DFT results

With r²SCAN+rVV10, we obtain for CePt2B2C (I4/mmm, tetragonal) a unit cell volume of 157.2 Å³ and a number of atoms in the cell of 12.
With r²SCAN+rVV10, we obtain for Mg2BiI (I-42d, tetragonal) a unit cell volume (16 atoms) of 586.6 Å³.